Computed values

formula	symmetry	theory	remark	result
Cs3 F9 Hg2 Ni1	P-3m1, no. 164	r2SCAN+U	-	sizes of spin moments (with spin-orbit coupling, Ni) 1.74 μB
Ag1 Sb1 Se1 Te1	Cm, no. 8	r2SCAN+rVV10	-	reflectance (450 nm) 48 %; reflectance (550 nm) 55 %; reflectance (633 nm) 60 %; reflectance (650 nm) 61 %
In1 Pd7	I4/mmm, no. 139	r2SCAN meta-GGA	-	states at the Fermi level per eV per atom of its element (Pd 4d) 1.26; states at the Fermi level per eV per atom of its element (In 5s) 0.13; states at the Fermi level per eV per atom of its element (In 5p) 0.18
S1 Si1 Y2	I41/amd, no. 141	MACE-MPA-0 (machine-learned potential)	without LO-TO splitting	highest zone-center phonon frequency 294 cm-1